At the PBEsol level, Y incorporated on the Pu sublattice in B1 PuTe (1 out of 16) (remark: doubtful) shows a ΔE_sub of -0.4 eV.
At the r2SCAN+U level, TlZn2PuCl8 [R-3] shows an average Bader charge of Tl of 0.84 e, an average Bader charge of Zn of 1.18 e, an average Bader charge of Pu of 2.10 e and an average Bader charge of Cl of -0.66 e.
At the r2SCAN level, perovskite-type GdRh3B shows a lightness in the CIE L*a*b* color space of 79, a CIE a* of 3, a b* of -4 and a chroma (C*_ab) of 5.
According to r2SCAN, Hf6CrAl2 [P-62m] has a N(E_F) of 0.75 per eV per atom.